Mn₃Mo₄ in P6/mmm by r2SCAN -> states at the Fermi level 0.58 per eV per atom
CaLaNi2Pt6B2 in Cmmm by r2SCAN -> states at the Fermi level 0.46 per eV per atom
RhTa3S6 in P6322 by r2SCAN -> states at the Fermi level 0.33 per eV per atom
Cu₆Sn₆Sr in Immm by r2SCAN -> states at the Fermi level 0.31 per eV per atom
CaNi₄P₂Sb in P4/mmm by r2SCAN -> states at the Fermi level 0.65 per eV per atom
La₂MgSn₉ in P4/mmm by r2SCAN -> states at the Fermi level 0.52 per eV per atom
AlZn₃ in P4/mmm by r2SCAN -> states at the Fermi level 0.31 per eV per atom
GaSe₈Ti₄ in F4̄3m by r2SCAN -> states at the Fermi level 0.20 per eV per atom
Ir₂Si₃Zr₃ in Cmcm by r2SCAN -> states at the Fermi level 0.59 per eV per atom
Ca₄FeMn₇O₂₄Sr₄ in Cm by r²SCAN+U -> states at the Fermi level 0.046 per eV per atom
GeInSr in C2/m by r2SCAN -> states at the Fermi level 0.19 per eV per atom
Cu₇Pt₄ in P1 by r2SCAN -> states at the Fermi level 0.41 per eV per atom